{"formula": "C14H10FNOS", "sg": "P-1", "xc": "r2SCAN+rVV10", "E_form [eV per atom]": -0.12}
{"formula": "SrAu2SnS4", "sg": "I222", "xc": "HSE06 + spin-orbit coupling", "n_i(900 K) [cm^-3]": 3.5e+15}
{"formula": "ordered Mg0.4Cd0.2Zn0.4Se", "sg": "Imm2", "case": "holes", "xc": "r2SCAN + spin-orbit coupling", "Seebeck coefficient S at T = 600 K and doping concentration 1e+18 cm⁻³ [μV K⁻¹]": 582, "Seebeck coefficient S at T = 600 K and doping concentration 1e+19 cm⁻³ [μV K⁻¹]": 384, "Seebeck coefficient S at T = 600 K and doping concentration 1e+20 cm⁻³ [μV K⁻¹]": 193, "Seebeck coefficient S at T = 600 K and doping concentration 1e+21 cm⁻³ [μV K⁻¹]": 74}
{"formula": "Ta2BP", "sg": "P63/mmc", "xc": "PET-OMAD-S (machine-learned potential)", "E_form [eV per atom]": -0.88}